Compound  Space group  Case  Theory  RPBE formation energy with respect to the mixture of competing phases [meV/atom]
trigonal B5 C2 N5  P3m1, #156  compare: mixture  RPBE against the same mixture relaxed again  226